Compound  Space group  System  Functional  Remark  Result  lab value
glassy Pb-Te-O (cation ratio Pb:Te = 50:50)  -  -  r²SCAN+rVV10  a learned potential made the glass  mass per unit volume 7.00 g/cc  -
CoO6Pd2Zr  No. 15  -  r²SCAN+U  -  theoretical density 6.64 g/cc; signed distance to the hull of all other phases (positive above) 78 meV atom⁻¹  -
Ni2SiTe4  No. 160  -  r²SCAN+rVV10  -  theoretical density 6.97 g/cc; signed distance to the hull of all other phases (positive above) 74 meV atom⁻¹; atomization energy per atom 3.69 eV/atom; DOS at the Fermi level 0.45 per eV per atom  -
Sb6Sn5  No. 166  -  DFT (PBEsol)  -  theoretical density 6.99 g/cc; signed distance to the hull of all other phases (positive above) -3 meV atom⁻¹; DOS at the Fermi level 0.44 per eV per atom  -
PtTe5  No. 164  -  r²SCAN+D4  -  theoretical density 7.95 g/cc; signed distance to the hull of all other phases (positive above) 63 meV atom⁻¹; DOS at the Fermi level 0.20 per eV per atom  -
Li2MgC3  P-4n2  -  r²SCAN+rVV10  -  theoretical density 1.91 g/cc; signed distance to the hull of all other phases (positive above) 48 meV atom⁻¹; atomization energy per atom 4.71 eV/atom  -
NaSe2Ta  No. 187  -  r²SCAN+rVV10  -  theoretical density 7.50 g/cc; signed distance to the hull of all other phases (positive above) 15 meV atom⁻¹; atomization energy per atom 4.81 eV/atom  -
Co2TiIn  Fm-3m  -  r2SCAN meta-GGA  -  theoretical density 8.29 g/cc; signed distance to the hull of all other phases (positive above) -25 meV atom⁻¹; atomization energy per atom 4.38 eV/atom; DOS at the Fermi level 0.29 per eV per atom  -
C2Hf2SSeZr2  No. 187  (3+3) SL  r2SCAN meta-GGA  -  theoretical density 8.928 g/cc; mean nearest-neighbour (NN) spacing 2.412 Å; lattice parameter along the a axis 3.432 Å; c 36.90 Å; average distance from S to its 6 nearest neighbors 2.681 Å; average distance from Se to its 6 nearest neighbors 2.777 Å  -
barium carbide (BaC2)  No. 15  -  DFT (PBEsol)  -  theoretical density 3.962 g/cc; mean nearest-neighbour (NN) spacing 1.814 Å; lattice parameter along the a axis 7.569 Å; cell parameter along the b axis 4.691 Å; c 8.175 Å; interaxial angle β in the conventional cell 111.2 °  BaC2 (tetragonal, I4/mmm): density 3.895 g/cm³ (X-ray)
BInMg2O5  No. 10  -  DFT (PBEsol)  -  theoretical density 4.47 g/cc  -
CuSn2Te3  No. 160  non-spin-polarized  r²SCAN+rVV10  -  theoretical density 6.49 g/cc; atomization energy per atom 3.29 eV/atom; DOS at the Fermi level 0.454 per eV per atom  -
S3Se3Zr2  No. 6  -  rev-vdW-DF2  -  theoretical density 4.70 g/cc; signed distance to the hull of all other phases (positive above) 54 meV atom⁻¹  -
α-SnS  Pnma  -  r2SCAN meta-GGA  -  theoretical density 4.90 g/cc; signed distance to the hull of all other phases (positive above) 11 meV atom⁻¹; atomization energy per atom 3.58 eV/atom  density 5.2 g/cm³ (herzenbergite, from X-ray cell), cohesive energy 682 kJ/mol (heats of formation)
barium antimonate (BaSb2O6)  No. 162  -  r²SCAN+rVV10  -  theoretical density 5.63 g/cc; signed distance to the hull of all other phases (positive above) -132 meV atom⁻¹; atomization energy per atom 4.90 eV/atom  -
Y4Zr3O12  P-1  -  r2SCAN meta-GGA  -  theoretical density 5.41 g/cc; signed distance to the hull of all other phases (positive above) -13 meV atom⁻¹; atomization energy per atom 7.40 eV/atom  -